Computed values

Formula & Symmetry & Theory & Remark & ΔHf [eV/atom] & lab value \\
\hline
Ba4GeBr10 & I4/m, tetragonal & AM05 & - & -2.16 & - \\
Be2HgSSe2 & Cmc2_1, orthorhombic & r2SCAN+D3(BJ) & doubtful: it includes the strain energy of another functional's geometry & -0.74 & - \\
tetragonal TlS & I4/mcm, tetragonal & vdW-DF-cx & - & -0.24 & formation enthalpy = -0.2732 eV/atom (298 K) \\
NiCrP2S6 & P2_1, monoclinic & r2SCAN+rVV10 & - & -0.50 & - \\